DFT results

KSr₂NpO₅ in Immm, orthorhombic
functional: r2SCAN+U
theoretical least direct gap: 1.92 eV
theoretical band gap with spin-orbit coupling: 1.67 eV

Hf2ZrNi2 in P4/mbm
functional: r²SCAN
mean Bader basin volume (Hf): 15.4 Å³
mean Bader basin volume (Zr): 18.2 Å³
mean Bader basin volume (Ni): 18.8 Å³

Ac2SnAt2 in R-3m
functional: r2SCAN+rVV10
energy above hull: 0.0 meV/atom
density: 7.24 g/cm³
formation energy with spin-orbit coupling: -1.189 eV/atom

monoclinic Ni₃Sn₄ (001) on top of cubic BaZrO₃ (100)
functional: r2SCAN+rVV10 with HSE06 band edges
remark: this method failed a lab check: a barrier's change between two metals on one substrate
electron barrier: 1.22 eV
hole barrier: 3.46 eV

ScAlO3 in R-3c
functional: r2SCAN+D3(BJ)-ATM
lowest optical phonon at the zone centre (negative if imaginary): -200.7 cm⁻¹
mean electronic relative permittivity: 4.225
long-wavelength refractive index (mean over directions): 2.055
birefringence (extraordinary less ordinary index): -0.092

Tl₂Ag(CO₃)₂ in C2/m, monoclinic
functional: r²SCAN
hole mass (along b): 0.18 m_e
hole mass (at 27° from the normal to the ab plane): 12 m_e

LuPdSi in P6₃/mmc, hexagonal
functional: r²SCAN
density: 9.406 g/cm³
mean distance to the nearest neighbour: 2.643 Å
lattice constant a: 4.259 Å
lattice constant c: 6.956 Å
mean distance from the Lu site to its 12 nearest neighbours: 3.012 Å

Nb₃S₅ in P1, triclinic
functional: HSE06 with spin–orbit coupling
undoped conductivity over relaxation time (300 K): 3.4 ×10¹⁸ per Ω m s
undoped conductivity over relaxation time (600 K): 6.6 ×10¹⁸ per Ω m s
undoped conductivity over relaxation time (900 K): 10 ×10¹⁸ per Ω m s

C6H14N4S2 in P-1
functional: r2SCAN+rVV10
bulk modulus: 13 GPa

CaSnO₃ in Pnma, orthorhombic
functional: r2SCAN+D3(BJ)
lowest optical phonon at the zone centre (negative if imaginary): 103.0 cm⁻¹
mean electronic relative permittivity: 3.916
long-wavelength refractive index (mean over directions): 1.979

KYSiS₄ in P2₁, monoclinic
functional: r²SCAN
field gradient Vzz (K): 0.86 ×10²¹ V/m²
field gradient's asymmetry (K): 0.44
quadrupole coupling size (K): 1.26 MHz
highest NQR line (K): 0.648 MHz
field gradient Vzz (Y): 3.76 ×10²¹ V/m²
field gradient's asymmetry (Y): 0.83

NaZn13-type BaCu₁₃
functional: r²SCAN
shear modulus: 41.5 GPa
Young's modulus: 111 GPa
Poisson ratio: 0.33
density: 8.19 g/cm³
hydrostatic bulk modulus: 111 GPa
universal anisotropy index: 0.00